Simulation summary

Zn2MgS3 (space group I-4m2)
functional: PBEsol
cell volume: 243.4 Å³
number of atoms in the cell: 12

WSr3N4 (space group P-421c)
functional: r²SCAN+rVV10
cell volume: 273.6 Å³
number of formula units Z: 2
volume per atom: 17.10 Å³

AlInHgTe4 (space group I-4)
functional: MACE-MPA-0 (machine-learned potential)
cell volume: 495.2 Å³
number of formula units Z: 2

Ti2ScN (space group P63/mmc)
functional: PBEsol
cell volume (Z = 2): 117.0 Å³

CdCN2 (space group R-3m)
functional: r2SCAN
cell volume (hexagonal axes): 158.5 Å³
number of formula units Z: 3

Ta2SrCs2O7 (space group R-3m)
functional: r2SCAN
cell volume (hexagonal axes, Z = 3): 893.5 Å³

GaIn2Al2N5 (space group R-3m)
functional: r2SCAN
cell volume (hexagonal axes, 30 atoms): 306.4 Å³

MnPtPdNi5 (space group Pmmm)
functional: PBEsol
cell volume (Z = 1): 94.81 Å³

In3MgCo (space group Pm-3m)
functional: PBEsol
cell volume: 116.8 Å³
number of atoms in the cell: 5

LiYTe2 (space group R-3m)
functional: r2SCAN
cell volume (hexagonal axes): 348.0 Å³
number of atoms in the cell: 12

CuCaSb (space group P4/nmm)
functional: r²SCAN+rVV10
cell volume (6 atoms): 135.3 Å³
volume per atom: 22.55 Å³

TiPd4Cu (space group C2/m)
functional: r2SCAN
cell volume (Z = 2): 172.9 Å³
volume per atom: 14.41 Å³

Ru4NbGe3 (space group Pmmm)
functional: r2SCAN
cell volume: 113.8 Å³
number of atoms in the cell: 8

HP3-SiS2
functional: HSE06
cell volume (Z = 4): 271.2 Å³

Nb2TaHfC4 (space group P4/mmm)
functional: PBEsol
cell volume: 90.04 Å³
number of atoms in the cell: 8

cubic BaF2 (space group Fm-3m)
functional: LDA
cell volume: 218.9 Å³
number of formula units Z: 4
volume per atom: 18.24 Å³